We ran r2SCAN, harmonic on B2Re2Ta3 [Cmmm] and found that its r2SCAN upper-to-lower edge frequency ratio of the lowest phonon band gap (1 if no gap) is 2.20, its zero-point vibrational energy (ZPVE) from the r2SCAN meta-GGA is 53.7 meV/atom and its r2SCAN vibrational entropy at 298 K is 172.2 J/(mol K). When CoSiTa [Pnma] is calculated with r2SCAN, harmonic, the r2SCAN upper-to-lower edge frequency ratio of the lowest phonon band gap (1 if no gap) is 1.06, the zero-point vibrational energy (ZPVE) from the r2SCAN meta-GGA is 48.5 meV/atom and the r2SCAN vibrational entropy at 298 K is 72.9 J/(mol K). When BeIr [P-6m2] is calculated with r2SCAN, harmonic, the r2SCAN upper-to-lower edge frequency ratio of the lowest phonon band gap (1 if no gap) is 1.60, the zero-point vibrational energy (ZPVE) from the r2SCAN meta-GGA is 53.0 meV/atom and the r2SCAN vibrational entropy at 298 K is 49.6 J/(mol K). We ran r2SCAN, harmonic on AgBeCdInPo4 [I-4] and found that its r2SCAN upper-to-lower edge frequency ratio of the lowest phonon band gap (1 if no gap) is 1.08, its zero-point vibrational energy (ZPVE) from the r2SCAN meta-GGA is 21.9 meV/atom and its r2SCAN vibrational entropy at 298 K is 381.6 J/(mol K). When LuP2Ta [P63/mmc] is calculated with r2SCAN, harmonic, the r2SCAN upper-to-lower edge frequency ratio of the lowest phonon band gap (1 if no gap) is 2.04, the zero-point vibrational energy (ZPVE) from the r2SCAN meta-GGA is 42.1 meV/atom and the r2SCAN vibrational entropy at 298 K is 116.0 J/(mol K). When Ag3Al [P63/mmc] is calculated with r2SCAN, harmonic, the r2SCAN upper-to-lower edge frequency ratio of the lowest phonon band gap (1 if no gap) is 1.038, the zero-point vibrational energy (ZPVE) from the r2SCAN meta-GGA is 23.7 meV/atom and the r2SCAN vibrational entropy at 298 K is 159.6 J/(mol K). We ran r2SCAN, harmonic on HfPSTa [Imm2] and found that its r2SCAN upper-to-lower edge frequency ratio of the lowest phonon band gap (1 if no gap) is 1.60, its zero-point vibrational energy (ZPVE) from the r2SCAN meta-GGA is 45.0 meV/atom and its r2SCAN vibrational entropy at 298 K is 102.8 J/(mol K).